First-principles data

With r²SCAN, we obtain for Al₄Sc₅Zn (P4/mmm, No. 123) an unscreened plasma frequency of 3.15 eV, an rms Fermi velocity ⟨v_F²⟩^(1/2) of 4.09 ×10⁵ m/s, a ρ0 × λ of 21.7 ×10⁻¹⁶ Ω m², a lowest Drude plasma frequency of 2.08 eV, a largest principal plasma frequency of 3.56 eV and a best-axis ρλ of 16.9 ×10⁻¹⁶ Ω m². With PBEsol, we obtain for CsLiS (P4/nmm, No. 129) a bulk elastic modulus of 23 GPa. Calculations on LaIr12B6 (R-3m) with r²SCAN yield a DOS at the Fermi level of 0.72 per eV per atom. With r²SCAN, we obtain for CaIn₈Rh₄ (I4/mmm, No. 139) an ε2^inter(0.5 eV) of 83, an ε2^inter(0.75 eV) of 48, an ε2^inter(1 eV) of 31, an ε2^inter(1.25 eV) of 20, an ε2^inter(1.5 eV) of 13 and an ε2^inter(2 eV) of 10. Calculations on Ag₂CCrF₆O₂ (P-1, No. 2) with HSE06 yield a computed smallest direct band-gap energy Eg,dir of 1.92 eV. With r2SCAN+U, we obtain for LiV2(PO4)3 (P21/c) a formation energy relative to the convex hull of 7 meV/atom and a density of 3.14 g cm⁻³. Calculations on Cu₂InPdSc₄ (R-3m, No. 166) with r²SCAN yield an energy width ΔE of the hyperbolic window of 0.00 eV and an average imaginary part of the interband relative permittivity (800–2500 nm) of 22. Calculations on Ga₃InSTe₃ (P3m1, No. 156) ((0001)-plane biaxial strain: +2%, cell clamped out of plane) with PET-OMAD-S+D3(BJ) (machine-learned potential) (remark: without LO-TO splitting) yield an ω_max(Γ) of 281 1/cm. Calculations on Sr2PtZn2 (C2/m) with r²SCAN yield an elastic tensor component C44 of 19.3 GPa, an elastic tensor component C55 of 17.4 GPa, an elastic tensor component C66 of 16.7 GPa, an elastic tensor component C15 of -2.0 GPa, an elastic tensor component C25 of 6.1 GPa and an elastic tensor component C35 of -3.3 GPa. With r²SCAN, we obtain for Ca3AlN3 (P21/c) a position of the strongest Raman peak of 85 1/cm, a percentage share of the strongest Raman line in the spectrum's area of 16, a scattering efficiency of the strongest Raman-active phonon of 100 ×10⁻⁹ per cm per sr, a total Raman scattering efficiency S of 670 ×10⁻⁹ per cm per sr and a Tr(ε∞)/3 of 5.27. Calculations on Ag₈Au₂Mg (C2/m, No. 12) with r²SCAN yield a small-sphere absorption in water over the 400–700 nm range of 43 μm²/μm³ and a small-sphere absorption in water over the 700–1350 nm range of 0.78 μm²/μm³. Calculations on AuPd₁₅Ti₄ (P4/mmm, No. 123) with r²SCAN yield a shear modulus of elasticity of 81.6 GPa, a Young's modulus E of 214 GPa, a transverse contraction ratio of 0.31, a density of 11 g cm⁻³, a bulk modulus of 189 GPa and an AU of 0.47. With r²SCAN, we obtain for calcium zinc oxysulfide (Cmc2₁, No. 36) a position of the strongest infrared absorption band of 235 1/cm, an integrated IR intensity (strongest peak) of 369 km/mol, a sum of IR intensities of 2020 km/mol and a maximum polar-mode LO frequency ωLO of 613 1/cm. Calculations on AgAuTi₄ (Cmmm, No. 65) with r²SCAN yield a lowest zone-center optical phonon frequency (negative if imaginary) of 56.24 1/cm. Calculations on O₄PbZr (I4₁md, No. 109) with TASK yield a directionally averaged hole effective mass (harmonic mean) of 1.895 m0. Calculations on BaAu (Fm-3m) with r²SCAN yield a mean Ba Bader volume of 29.8 Å3 and a mean Au Bader volume of 43.9 Å3. Calculations on 121Sb Mössbauer spectroscopy of HfPd₃Sb₄Sr₂ (P-4m2, No. 115) with r²SCAN yield a mean IS (vs. InSb) of 0.55 mm/s. With r²SCAN, we obtain for AgCaPt (Cmcm, No. 63) a formation enthalpy of -0.62 eV/atom. With r²SCAN, we obtain for Ni₅Y₁₂Zn (Immm, No. 71) (remark: metallic, and in good metals electrons carry most of the heat) a K/G of 2.33, a longitudinal sound velocity vL of 4.08 km s⁻¹, a transverse sound velocity of 2.13 km s⁻¹, a mean sound speed of 2.38 km s⁻¹, a characteristic Debye temperature Θ of 245 K and a minimum lattice thermal conductivity κ_min of 0.55 W m-1 K-1. Calculations on the 193Ir Mössbauer spectrum of Lu4Ir7Ge6 (Im-3m) with r²SCAN yield a mean isomer shift δ with respect to metallic iridium of -0.25 mm/s. With PBEsol, we obtain for Al₃Mg₃RhSi₂ (P-62m, No. 189) a lowest zone-center optical phonon frequency (negative if imaginary) of 156.6 1/cm, a phonon contribution to the basal-plane electrical resistivity at room temperature of 17.38 μΩ-cm, a c-axis ρe-ph at room temperature of 14.07 μΩ-cm, an EPC constant λ of 0.419 and an electron mean free path at room temperature of 8.356 nm. With r²SCAN, we obtain for dysprosium arsenate (I4₁/amd, No. 141) (T = 600 K) a cubic-to-harmonic force ratio in percent at classical thermal displacements of 20, a four-phonon scattering as a percentage of all scattering of heat-carrying phonons of 9 and a percentage contribution of tunneling to thermal conductivity of 8. Calculations on GaSn3As5 (P1) with r2SCAN+rVV10 yield a total magnetic moment per atom of 0.00 μ_B/atom. Calculations on Br₂Cl₂KNbO (C2, No. 5) with r2SCAN+rVV10 yield a computed Eg (1L) of 2.30 eV. With r²SCAN, we obtain for BaCa₂Mg₂Sn₂ (R-3m, No. 166) a bulk elastic modulus of 33 GPa. Calculations on F₇KPdZr (Pnna, No. 52) with r²SCAN yield an absolute value of eQV_zz/h at the zirconium nucleus of 18.6 MHz and a highest zero-field quadrupole resonance frequency of the Zr nuclei of 4.98 MHz. With r²SCAN, we obtain for the (100) surface of CuCdF4 (I4/mcm) (ending in 2 F over CuCd) an energy of occupied surface states above the valence band maximum of 0.12 eV and a tensile surface stress τ averaged over in-plane directions of 0.5 N/m. With r2SCAN+SOC, we obtain for ordered Ba₀.₇₅Ca₀.₂₅ (P4/mmm, No. 123) (remark: doubtful) a mean carrier speed at the Fermi energy of 1.930 10⁵ m/s. Calculations on α-LaS2 (P21/c) with r²SCAN yield a formation energy relative to the convex hull of 0.0 meV/atom, a cohesive energy of 5.43 eV/atom and a density of 4.81 g cm⁻³. Experimentally, LaS2 (phase not stated) has a cohesive energy of 377.81 kcal/mol. Experimentally, LaS2 (tetragonal) has a density of 4.9 g/cm³. With HSE06, we obtain for CaNiP2O7 (P21/c) a computed band gap of 5.62 eV. Calculations on AgBa₂IrO₆ (Fm-3m, No. 225) with r²SCAN yield a total magnetic moment per atom of 0.35 μ_B/atom. With LDA, we obtain for the (11-20) AgAu₂Zn surface (R-3m, No. 166) (film 5.8 angstroms in thickness) a mean density of states in a window of roughly ±0.2 eV centred on EF of 0.385 states/eV per atom.